With r2SCAN, we obtain for Ir2CoPtAl4 (Cmmm) a net magnetic moment of 0.2 μB per atom. With r2SCAN, we obtain for CeB2C (Pmma) a net magnetic moment of 0.0 μB per atom. With r²SCAN+U, we obtain for Mn2O3(OH) (Pm) (remark: the magnetic order is undecided) a net magnetic moment of 1.0 μB per atom. With r2SCAN, we obtain for CaAuAs (I41md) a net magnetic moment of 0.0 μB per atom.